Calculated properties

Crystal, Symmetry, Method, Result
trigonal Ba2 In2 Sr1, P-3m1, r2SCAN, Ba 5d PDOS at E_F (states/eV/Ba atom) 0.31; Sr 4d PDOS at E_F (states/eV/Sr atom) 0.13; In 5s PDOS at E_F (states/eV/In atom) 0.025; In 5p PDOS at E_F (states/eV/In atom) 0.21
ThRe4Si2, Pnnm, r2SCAN, Th 6d PDOS at E_F (states/eV/Th atom) 0.21; Th 5f PDOS at E_F (states/eV/Th atom) 0.17; Re 5d PDOS at E_F (states/eV/Re atom) 0.46; Si 3p PDOS at E_F (states/eV/Si atom) 0.079
V3Rh6Ga, P21/m, r2SCAN, V 3d PDOS at E_F (states/eV/V atom) 0.63; Rh 4d PDOS at E_F (states/eV/Rh atom) 0.49; Ga 4s PDOS at E_F (states/eV/Ga atom) 0.015; Ga 4p PDOS at E_F (states/eV/Ga atom) 0.14
triclinic In1 O1 Y3, P1, r2SCAN+rVV10, Y 4d PDOS at E_F (states/eV/Y atom) 0.57; In 5s PDOS at E_F (states/eV/In atom) 0.017; In 5p PDOS at E_F (states/eV/In atom) 0.24; O 2p PDOS at E_F (states/eV/O atom) 0.044
orthorhombic Hf1 N3 Ti2, Immm, r2SCAN, Hf 5d PDOS at E_F (states/eV/Hf atom) 0.25; Ti 3d PDOS at E_F (states/eV/Ti atom) 0.89; N 2p PDOS at E_F (states/eV/N atom) 0.10
orthorhombic In2 La1 Zr1, Pmmm, r2SCAN, La 5d PDOS at E_F (states/eV/La atom) 0.61; La 4f PDOS at E_F (states/eV/La atom) 0.12; Zr 4d PDOS at E_F (states/eV/Zr atom) 0.87; In 5s PDOS at E_F (states/eV/In atom) 0.042; In 5p PDOS at E_F (states/eV/In atom) 0.27
tetragonal Al4 Cu15 Sn1, P4/mmm, r2SCAN, Cu 3d PDOS at E_F (states/eV/Cu atom) 0.082; Al 3p PDOS at E_F (states/eV/Al atom) 0.46; Sn 5s PDOS at E_F (states/eV/Sn atom) 0.057; Sn 5p PDOS at E_F (states/eV/Sn atom) 0.44
rhombohedral Mn1 Ni6 Pt12, R-3, r2SCAN, Mn 3d PDOS at E_F (states/eV/Mn atom) 0.24; Ni 3d PDOS at E_F (states/eV/Ni atom) 1.23; Pt 5d PDOS at E_F (states/eV/Pt atom) 0.73